First-principles data

Crystal & Symmetry & Method & Lowest optic-mode frequency ω_opt,min [cm^-1] & Highest phonon frequency at Γ with the non-analytical term correction [cm^-1] \\
\hline
perovskite BaZrS3 & Pnma & r²SCAN+rVV10 & 54 & 429 \\